First-principles data

At the BEEF-vdW level, Cd3Pt4In in I4/mmm shows a unit cell volume of 289.9 Å³ and a number of atoms in the cell of 16.
According to r²SCAN, La4Ag2In5 in P2/m has a unit cell volume (11 atoms) of 308.0 Å³.
According to r²SCAN, In<sub>2</sub>C in I4/mmm has a unit cell volume of 555.8 Å³ and a number of atoms in the cell of 24.
At the r²SCAN level, Ag<sub>3</sub>CuCl<sub>4</sub> in P-43m shows a unit cell volume (8 atoms) of 197.9 Å³.
According to r²SCAN, InGeBi in Cm has a unit cell volume (6 atoms) of 157.1 Å³.
According to r²SCAN, CuBe<sub>2</sub>BS<sub>4</sub> in I-42m has a unit cell volume of 228.2 Å³ and a number of atoms in the cell of 16.
According to rev-vdW-DF2, LaLuS<sub>2</sub> in P4/mmm has a unit cell volume (Z = 1) of 89.41 Å³.
At the r²SCAN level, Ca<sub>3</sub>Al<sub>8</sub>ZrO<sub>16</sub> in Cm shows a unit cell volume (Z = 2) of 575.7 Å³.
According to r²SCAN, sodium yttrium sulfide in R-3m has a unit cell volume (hexagonal axes) of 271.5 Å³ and a number of atoms in the cell of 12.
According to r²SCAN, TaNb2Ru3GeSi2 in Amm2 has a unit cell volume (Z = 2) of 268.9 Å³ and a volume per atom of 14.94 Å³.
At the r²SCAN-L level, KMgCdInSe<sub>2</sub>S<sub>2</sub> in C2 shows a unit cell volume of 446.8 Å³, a number of formula units Z of 2 and a volume per atom of 27.93 Å³.
At the MACE-MPA-0 (machine-learned potential) level, ZrInSb<sub>2</sub> in Amm2 shows a unit cell volume of 200.4 Å³ and a number of atoms in the cell of 8.